Computed values

Formula, Symmetry, Functional, Remark, Formation energy [eV per atom]
SSe2TeZn4, I-42m, WC, doubtful: it includes the strain energy of another functional's geometry, -0.6